Computed values

With r2SCAN+rVV10, we obtain for the Ir(111) (Fm3̄m)/BaAg₂(011) (Imma) interface a work of separation of 2.37 J/m2, a shortest film–substrate distance of 2.75 Å and a junction contact potential of 3.27 eV.